Computed values

PdAg2F4 (P2_1/c) by DFT-r2SCAN => shear modulus 10.4 GPa, Young's modulus 29.5 GPa, Poisson ratio 0.41, density 6.60 g/cm³, hydrostatic bulk modulus 54.4 GPa, universal anisotropy index 2.4
ordered In0.75Al0.25P (P-43m) by DFT-r2SCAN => shear modulus 37.7 GPa, Young's modulus 96.7 GPa, Poisson ratio 0.28, density 4.23 g/cm³, hydrostatic bulk modulus 73.6 GPa, universal anisotropy index 0.61
IrRuSrP2 (I-4m2) by DFT-r2SCAN => shear modulus 46.6 GPa, Young's modulus 122 GPa, Poisson ratio 0.31, density 7.87 g/cm³, hydrostatic bulk modulus 93.9 GPa, universal anisotropy index 4.8
WTlSbO6 (Ima2) by DFT-r2SCAN => shear modulus 70 GPa, Young's modulus 172 GPa
Al5Ru2Fe4Nb (P2/m) by DFT-r2SCAN => shear modulus 95 GPa, Young's modulus 236 GPa
AlFeCaSrO5 (P2_12_12_1) by DFT-r2SCAN => shear modulus 64 GPa, Young's modulus 163 GPa
Sc6SeO12 (R-3) by DFT-r2SCAN => shear modulus 86.8 GPa, Young's modulus 225 GPa, Poisson ratio 0.30, density 4.32 g/cm³, hydrostatic bulk modulus 184 GPa, universal anisotropy index 0.42
Ca2RhRuO6 (P21/c) by DFT-r2SCAN => shear modulus 83.7 GPa, Young's modulus 218 GPa, Poisson ratio 0.30, density 5.58 g/cm³, hydrostatic bulk modulus 186 GPa, universal anisotropy index 0.53
NiCu2Si (P4/nmm) by DFT-r2SCAN => shear modulus 38 GPa, Young's modulus 108 GPa
PdNi3Ti2HfAs4 (Pm) by DFT-r2SCAN => shear modulus 65.2 GPa, Young's modulus 170 GPa, Poisson ratio 0.31, density 8.33 g/cm³, hydrostatic bulk modulus 146 GPa, universal anisotropy index 0.13
Re2Sc3Ge3 (P6_3/mcm) by DFT-r2SCAN => shear modulus 75 GPa, Young's modulus 194 GPa
LaPd6Al (P4/mmm) by DFT-r2SCAN => shear modulus 39.7 GPa, Young's modulus 109 GPa, Poisson ratio 0.37, density 10.1 g/cm³, hydrostatic bulk modulus 138 GPa, universal anisotropy index 0.60
In3RuLa3Ge2 (P-62m) by DFT-r2SCAN => shear modulus 44.4 GPa, Young's modulus 111 GPa, Poisson ratio 0.25, density 7.53 g/cm³, hydrostatic bulk modulus 72.9 GPa, universal anisotropy index 0.35
CaMg2Ag4Al (R-3m) by DFT-r2SCAN => shear modulus 22.7 GPa, Young's modulus 59.4 GPa, Poisson ratio 0.31, density 5.71 g/cm³, hydrostatic bulk modulus 45.3 GPa, universal anisotropy index 2.5
Mn2Ni5Ge (P4/mmm) by DFT-r2SCAN => shear modulus 81 GPa, Young's modulus 211 GPa
Sr2ZrNbO6 (P4/mmm) by DFT-r2SCAN => shear modulus 90.7 GPa, Young's modulus 232 GPa, Poisson ratio 0.28, density 5.50 g/cm³, hydrostatic bulk modulus 175 GPa, universal anisotropy index 0.49
InBa4Te5 (I4) by r2SCAN+rVV10 => shear modulus 15.4 GPa, Young's modulus 39.6 GPa, Poisson ratio 0.28, density 5.23 g/cm³, hydrostatic bulk modulus 30.6 GPa, universal anisotropy index 1.6
Ba6RhPt (R-3) by DFT-r2SCAN => shear modulus 8.7 GPa, Young's modulus 21.5 GPa, Poisson ratio 0.24, density 4.82 g/cm³, hydrostatic bulk modulus 13.8 GPa, universal anisotropy index 0.40
Cu2ZnGeO4 (C2/m) by DFT-r2SCAN => shear modulus 56 GPa, Young's modulus 149 GPa
Ti5MnN6 (C2/m) by DFT-r2SCAN => shear modulus 181 GPa, Young's modulus 444 GPa, Poisson ratio 0.23, density 5.47 g/cm³, hydrostatic bulk modulus 272 GPa, universal anisotropy index 0.01
tetragonal silver tantalate by DFT-r2SCAN => shear modulus 99.6 GPa, Young's modulus 255 GPa, Poisson ratio 0.28, density 9.21 g/cm³, hydrostatic bulk modulus 188 GPa, universal anisotropy index 1.1 [measured: AgTaO3 (perovskite type): density 9.244 g/cm³ (X-ray cell volume)]
SrCuSe2O6 (C2/c) by DFT-r2SCAN => shear modulus 22.8 GPa, Young's modulus 59.5 GPa, Poisson ratio 0.30, density 4.39 g/cm³, hydrostatic bulk modulus 45.3 GPa, universal anisotropy index 1.8
AlMg3Sr4 (P4/mmm) by DFT-r2SCAN => shear modulus 14.8 GPa, Young's modulus 36.6 GPa, Poisson ratio 0.23, density 2.65 g/cm³, hydrostatic bulk modulus 22.9 GPa, universal anisotropy index 2.0
WCu3O6 (Pa-3) by r2SCAN+U => shear modulus 60 GPa, Young's modulus 157 GPa
Al2Zn2CaGe2 (P-3m1) by DFT-r2SCAN => shear modulus 45 GPa, Young's modulus 108 GPa
Pd3Te2 (R32) by DFT-r2SCAN => shear modulus 33 GPa, Young's modulus 88 GPa
WGd6O12 (R-3) by DFT-r2SCAN => shear modulus 68 GPa, Young's modulus 178 GPa
BaSe3S4 (P3) by r2SCAN+rVV10 => shear modulus 6 GPa, Young's modulus 17 GPa
LaYPS (R3m) by DFT-r2SCAN => shear modulus 52.5 GPa, Young's modulus 131 GPa, Poisson ratio 0.24, density 4.96 g/cm³, hydrostatic bulk modulus 85.4 GPa, universal anisotropy index 0.86
ZrHfO (P3m1) by DFT-r2SCAN => shear modulus 104 GPa, Young's modulus 263 GPa, Poisson ratio 0.26, density 10.1 g/cm³, hydrostatic bulk modulus 180 GPa, universal anisotropy index 0.32
Cu6Mn5Ti13O4 (Cm) by DFT-r2SCAN => shear modulus 92 GPa, Young's modulus 227 GPa
FeMnCaGe2 (P4/nmm) by DFT-r2SCAN => shear modulus 48 GPa, Young's modulus 119 GPa